{"compound": "VMn2CoIr2Ga2", "space_group": "P-4m2, no. 115", "method": "r²SCAN", "electronic density of states at the Fermi level N(EF) [per eV per atom]": 0.44}
{"compound": "ScRhPt2", "space_group": "P4/mmm, no. 123", "system": "uniaxial strain ∥ [100]: +2%", "method": "PBEsol", "volume per atom [Å^3/atom]": 15.2}
{"compound": "cassiterite (SnO2)", "system": "Zn atom occupying a Sn lattice site adjacent to a Zn atom occupying a Sn lattice site", "method": "HSE06", "remark": "the host may rearrange around Zn_Sn–Zn_Sn(+2); the host may rearrange around Zn_Sn–Zn_Sn(0)", "(0/+2) charge transition level above the VBM [eV]": 0.05, "(0/+2) charge transition level below the CBM [eV]": 2.79}
{"compound": "Co6AgRu2Al6", "space_group": "Fmmm, no. 69", "method": "PBEsol", "formation energy [eV per atom]": -0.35}
{"compound": "Ti3InO", "space_group": "Cmcm, no. 63", "method": "r²SCAN", "remark": "metallic, and in good metals electrons carry most of the heat", "bulk modulus divided by modulus of rigidity": 2.17, "speed of sound (longitudinal) [km s⁻¹]": 6.10, "shear wave velocity [km s⁻¹]": 3.26, "average acoustic velocity [km s⁻¹]": 3.64, "ΘD [K]": 441, "κL,min [W/(m K)]": 1.2}
{"compound": "amorphous La2Si2O7", "system": "Cl on O's site, mean over sites, Fermi level at the valence band's top, against Cl2 molecules and O2 molecules", "method": "r²SCAN", "remark": "the same calculation in HSE06 failed its lab check; a learned potential made the glass", "formation energy E^f[X^q] at q = +1 [eV]": -0.28, "formation energy E^f[X^q] at q = 0 [eV]": 3.87, "formation energy E^f[X^q] at q = -1 [eV]": 7.22}
{"compound": "LaRuSi2", "space_group": "Cmcm", "method": "HISS", "density of electronic states g(E) within roughly 0.2 eV on either side of the Fermi level [states/eV per atom]": 0.306}
{"compound": "SbO(AsO4)", "space_group": "C2/c, no. 15", "method": "r²SCAN", "phonon contribution to the Helmholtz free energy (T = 50 K) [meV per atom]": 79, "phonon contribution to the Helmholtz free energy (T = 100 K) [meV per atom]": 77, "phonon contribution to the Helmholtz free energy (T = 200 K) [meV per atom]": 69, "phonon contribution to the Helmholtz free energy (T = 298 K) [meV per atom]": 54, "phonon contribution to the Helmholtz free energy (T = 600 K) [meV per atom]": -25, "phonon contribution to the Helmholtz free energy (T = 1000 K) [meV per atom]": -183}
{"compound": "ordered Mg0.125Cd0.875BeGe2P4", "space_group": "I-4, no. 82", "system": "(121) surface plane", "method": "r²SCAN", "surface energy per unit area [J m-2]": 0.83}
{"compound": "W2ZnO4", "space_group": "Fd-3m, no. 227", "system": "ε_biax = -0.75% in the (111) plane", "method": "HSE06", "volume per atom [Å^3/atom]": 10.9}
{"compound": "BaZn3Sn4O12", "space_group": "Im-3, no. 204", "system": "Zn monovacancy", "method": "r2SCAN with HSE06 band edges", "unpaired electron count at charge +2": 0.00, "unpaired electron count at charge 0": 0.00, "unpaired electron count at charge -1": 1, "unpaired electron count at charge -2": 0.00}
{"compound": "BaAuInGe2", "space_group": "I-4m2", "method": "BLYP", "computed bandgap [eV]": 0.00}
{"compound": "W6Ag", "space_group": "C2/m, no. 12", "system": "(110) surface plane, 8.1 Å thick", "method": "r²SCAN", "nearest-neighbor distance averaged over all atoms [angstrom]": 2.553, "film thickness (nucleus to nucleus) [angstrom]": 7.104, "minimum interatomic distance [angstrom]": 2.460}
{"compound": "Y2NiRhGa4", "space_group": "Amm2", "method": "r²SCAN", "imaginary part of the dielectric constant due to interband transitions at 3 eV": 11, "imaginary part of the dielectric constant due to interband transitions at 5 eV": 8.8}
{"compound": "Ba3Se4I2", "space_group": "C2/c, no. 15", "system": "(110) surface plane, outermost layer Ba, subsurface Se and I, from the bulk band edges", "method": "r2SCAN+rVV10", "surface EA [eV]": 2.26}
{"compound": "Zr5TiPd4", "space_group": "P4/mmm", "method": "r²SCAN", "bare conduction-electron plasma energy Ep [eV]": 3.91, "smallest principal value of unscreened ħω_p [eV]": 2.48, "lowest plasmon energy [eV]": 11.68, "plasmonic quality factor −ε1/ε2 at 633 nm": 0.64, "solar energy absorption of an opaque layer [%]": 35, "visible light transmittance of a 10 nm film [%]": 34}